Sb(SeO3)F (P21/m) / r2SCAN+rVV10 (remark: has imaginary modes; without LO-TO splitting) / top zone-centre optical mode 851 cm^-1
Ag2BeSiS4 (I-4), temperature: 300 / Boltzmann equation in the hybrid HSE06 / average lattice thermal conductivity at 300 K from the Boltzmann transport equation (HSE06) 1.67 W m⁻¹ K⁻¹ / lowest directional lattice thermal conductivity at 300 K from the Boltzmann transport equation with HSE06 1.42 W m⁻¹ K⁻¹ / max/min LTC anisotropy at 300 K (DFT-HSE06 + BTE) 1.26 / mean ratio of phonon linewidth to phonon frequency at 300 K from the Boltzmann equation with HSE06 force constants 3.67 % / relative coherence contribution to the lattice thermal conductivity at 300 K (BTE, HSE06) 11.29 %